Calculated properties

Task: estimate the PET-OMat-S (machine-learned potential) result for Cu7Co (P2/m).
Answer: unit cell volume (Z = 1) 93.32 Å³

Q: What does PBEsol give for La4Se3SPo2 (Cm)?
A: The conventional cell volume is 634.7 Å³ and the number of formula units Z is 2.

Task: estimate the r2SCAN result for Al3NiGe (R3m).
Answer: cell volume (hexagonal axes) 247.7 Å³ and number of atoms in the cell 15

Task: estimate the PBEsol result for PdPt (I4_1/amd).
Answer: cell volume V (8 atoms) 117.9 Å³

Q: What does r2SCAN give for Pb3CuHf5 (P6_3/mcm)?
A: The unit cell volume is 380.3 Å³ and the number of formula units Z is 2.

Q: What does PET-OMAD-S (machine-learned potential) give for KH (potassium hydride) (Fm-3m)?
A: The unit-cell volume is 176.2 Å³, the number of formula units Z is 4 and the volume per atom is 22.03 Å³.

Task: estimate the HSE06 result for BiSnGa (Cm) (remark: doubtful: the k-mesh, or the interpolation on it, may be too coarse).
Answer: unit cell volume (Z = 2) 154.4 Å³ and volume per atom 25.74 Å³

Task: estimate the r2SCAN result for HgPb3Te4 (P4/mmm).
Answer: conventional cell volume (Z = 1) 267.0 Å³

Task: estimate the MACE-MPA-0 (machine-learned potential) result for NbSr2AlO6 (P4/mmm).
Answer: unit cell volume 125.2 Å³ and number of formula units Z 1

Task: estimate the GFN1-xTB (tight binding) result for AlGa5As6 (P3m1).
Answer: unit cell volume 283.6 Å³ and number of formula units Z 1

Q: What does optB86b-vdW give for Al2Ni3AgHf2 (P-4m2)?
A: The cell volume is 118.4 Å³ and the number of formula units Z is 1.

Task: estimate the r²SCAN+rVV10 result for SiSe (C2/m).
Answer: conventional cell volume (8 atoms) 209.9 Å³

Q: What does r2SCAN give for CdSnP2 (cadmium tin diphosphide) (P-4m2)?
A: The cell volume V is 101.9 Å³ and the number of formula units Z is 1.

Task: estimate the PBE result for In7N5As2 (R3m).
Answer: unit cell volume (hexagonal axes, Z = 3) 830.5 Å³

Q: What does PBEsol give for L12 TiPt3 (Pm-3m)?
A: The unit cell volume (4 atoms) is 59.30 Å³.

Task: estimate the SCAN result for jalpaite (CuAg3S2).
Answer: cell volume V 871.2 Å³ and number of atoms in the cell 48

Task: estimate the PBE+D3(BJ) result for Al4TeSe2S (P3m1).
Answer: volume of the unit cell 200.7 Å³ and number of formula units Z 1

Task: estimate the PBEsol result for Sn3Pd6Sr3As2P (Fmm2).
Answer: volume of the unit cell 1254 Å³ and number of formula units Z 4

Q: What does PET-OMAD-S (machine-learned potential) give for ordered InP0.5As0.5 (I-42d)?
A: The conventional cell volume (16 atoms) is 428.3 Å³ and the volume per atom is 26.77 Å³.

Q: What does HSE06 give for BaH2 (Pnma)?
A: The unit cell volume (Z = 4) is 221.6 Å³ and the volume per atom is 18.47 Å³.

Task: estimate the PBE result for LiAu (lithium auride) (R-3m).
Answer: unit cell volume (hexagonal axes) 91.25 Å³ and number of atoms in the cell 6

Q: What does r2SCAN give for Y4Sn2C (I4/mmm)?
A: The volume of the unit cell (14 atoms) is 365.8 Å³.

Task: estimate the PET-OMat-S (machine-learned potential) result for AuNa3Te2 (R-3c).
Answer: unit cell volume (hexagonal axes) 1156 Å³, number of formula units Z 6 and volume per atom 32.11 Å³

Task: estimate the r2SCAN result for AlGaSc (Immm).
Answer: cell volume 213.0 Å³ and number of atoms in the cell 12